DFT results

r2SCAN shifted to the HSE06 gap gives CsLiTiO3 (Cmcm) a refractive index n_a at 589 nm of 1.77, a refractive index along the b axis at 589 nm of 1.86 and a RI at 589 nm (along c) of 1.83.

TPSS gives AlGaSb2O8 (Cm, no. 8) a calculated direct band gap of 2.253 eV.

r2SCAN+rVV10 with HSE06 band edges gives ZnO (10-10) [P63mc]/SrCaSn (100) [Pnma] a hole barrier from ZnO into SrCaSn of -2.80 eV and an electron barrier from SrCaSn into ZnO of -0.90 eV.

DFT (r2SCAN) predicts that Sr4PtO6 (R-3c, no. 167) (evaluated at temperature T = 600 K) has a lattice contribution to the thermal conductivity of 2.0 W m⁻¹ K⁻¹, a κ_L (isotopically pure) of 2.0 W m⁻¹ K⁻¹, a phonon thermal conductivity κ_ph in grains of size 100 nm of 1.7 W m⁻¹ K⁻¹, a phonon thermal diffusivity of 0.75 mm²/s, an isochoric volumetric heat capacity of 2.66 MJ/(m³ K) and a heat-capacity-weighted anharmonic linewidth-to-frequency ratio in percent of 4.2.

DFT (r2SCAN) predicts that CrFeB3 (Cmcm, no. 63) has a shear modulus of elasticity of 195 GPa, an E-modulus of 463 GPa, a Poisson's ratio of 0.18, a mass per unit volume of 5.94 g/cm³, a K of 241 GPa and an elastic anisotropy (universal index) of 0.15.

r2SCAN shifted to the HSE06 gap gives SrIrIO6 (P312, no. 149) a zero-frequency electronic refractive index of 2.29, an ion-clamped dielectric constant of 5.23, a n at 589 nm of 2.66, a static electronic birefringence of 0.515, a birefringence at a wavelength of 589 nm of 0.961 and an absorption threshold for vertical transitions at α = 1 μm⁻¹ of 2.58 eV.

r2SCAN with HSE06 band edges gives a Cl-on-O substitution in magnesium metasilicate perovskite (4c position, (x, y, z) = (0.47, 0.25, 0.6), growth chemical potentials minimizing the defect's E_form) a formation energy at the VBM for charge state +1 of 0.09 eV.

rSCAN gives Ge (germanium) (P6/mmm, no. 191) a calculated bandgap of 0.0 eV.

DFT (r2SCAN) predicts that Ga2TaO5 (Pna21, no. 33) has a mass per unit volume of 7.05 g/cm³, an E_compound − E_competing phases of 28 meV atom⁻¹ and an E_coh of 5.91 eV/atom.

r2SCAN+rVV10 gives K2PdP2 (Cmcm, no. 63) an EFG V_zz (P) of 4.15 ×10²¹ V/m² and an asymmetry parameter of the electric field gradient at P of 0.27.

DFT (r2SCAN) gives Ni2Pt3Zn (P4/mmm, no. 123) an interband ε_2 at 3 eV of 12 and an interband ε_2 at 5 eV of 5.8.

r2SCAN+rVV10 predicts that amorphous B59N30H11 at 1.821 g/cm³ (remark: a learned potential made the glass) has a clamped-ion relative permittivity of 4.61 and a static relative permittivity of 6.65.

HSEsol predicts that RbNaPbO3 (Cmcm) has a net magnetic moment μ of 0.0 μB per atom.

DFT (r2SCAN) predicts that a (113)-oriented surface of Sc3AlSi2 (Cmcm, no. 63) has a γ_surf of 1.3 J/m².

r2SCAN+rVV10 gives Fd-3m La2Hf2O7(110) on F-43m CdSe(110) a work of separation W_sep of 0.47 J/m², a shortest film–substrate distance of 2.15 angstrom and a dipole-induced potential shift at the interface of -0.81 eV.

DFT (r2SCAN) predicts that a (010)-oriented surface of BaAu2VSe4 (I222, no. 23) (7.8 Å slab) has a γ_surf of 0.1 J/m².